First-principles data

[LDA] α-Ti [P6₃/mmc], at a pressure of 5 GPa: lowest Γ-point phonon frequency excluding acoustic modes (imaginary reported as negative) = 100.8 1/cm